DFT results

A 2D form of monoclinic Bi2S3Sb2Te3 [Cm, monoclinic] (2 layers) was studied in LDA, where its theoretical electronic band gap equals 0.4 eV.